First-principles data

Q: What does BLYP give for AgSnBi [P-43m]?
A: The unit cell volume is 365.6 Å³ and the number of atoms in the cell is 12.

Q: What does DFT (r2SCAN) give for BaSrSc$_4$S$_4$Se$_4$ [C222]?
A: The unit cell volume is 816.0 Å³, the number of formula units Z is 2 and the volume per atom is 29.14 Å³.

Task: estimate the DFT (PBEsol) result for tetragonal erbium phosphate.
Answer: unit-cell volume 283.0 Å³, number of formula units Z 4 and volume per atom 11.79 Å³

Task: estimate the DFT (r2SCAN) result for Ca$_3$AgGe$_3$ [Cmcm].
Answer: volume of the unit cell (Z = 4) 659.7 Å³ and volume per atom 23.56 Å³

Task: estimate the DFT (PBEsol) result for strontium gallate (SrGa$_2$O$_4$) [Pnma].
Answer: unit cell volume 308.3 Å³ and number of atoms in the cell 28

Q: What does DFT (r2SCAN) give for NaO2I [C2/c]?
A: The cell volume V is 263.5 Å³, the number of atoms in the cell is 16 and the volume per atom is 16.47 Å³.

Q: What does DFT (r2SCAN) give for Zr$_2$Ru$_3$Ir [P6$_3$/mmc]?
A: The unit cell volume (12 atoms) is 197.2 Å³.

Q: What does r2SCAN+U give for vanadium(II) phosphate (V$_3$(PO$_4$)$_2$) [C2/m]?
A: The unit-cell volume (26 atoms) is 266.8 Å³.

Task: estimate the DFT-LDA result for B$_3$N$_2$P [Imm2].
Answer: volume of the unit cell 90.10 Å³, number of formula units Z 2 and volume per atom 7.508 Å³

Task: estimate the GFN1-xTB (tight binding) result for cadmium gallate (CdGa$_2$O$_4$) [R3m].
Answer: unit cell volume (hexagonal axes) 563.1 Å³, number of formula units Z 6 and volume per atom 13.41 Å³

Task: estimate the DFT (r2SCAN) result for lanthanum scandate (LaScO$_3$) [P2$_1$/m].
Answer: conventional cell volume (Z = 2) 159.1 Å³

Q: What does DFT (PBEsol) give for V6Mo3Al2Zn [Immm]?
A: The volume of the conventional unit cell (Z = 2) is 331.4 Å³ and the volume per atom is 13.81 Å³.

Task: estimate the rev-vdW-DF2 result for Cs2RbI2 [Cmcm].
Answer: unit-cell volume 1088 Å³, number of atoms in the cell 20 and volume per atom 54.38 Å³

Task: estimate the DFT (PBEsol) result for In2BiSe4 [P4/nnc].
Answer: conventional cell volume (28 atoms) 828.3 Å³ and volume per atom 29.58 Å³

Q: What does r2SCAN+rVV10 give for La4GaN5 [Cmc21]?
A: The cell volume is 691.2 Å³ and the number of formula units Z is 4.

Q: What does DFT (r2SCAN) give for stannous fluoride (SnF$_2$) [P4$_2$/mnm]?
A: The cell volume V (6 atoms) is 114.1 Å³ and the volume per atom is 19.01 Å³.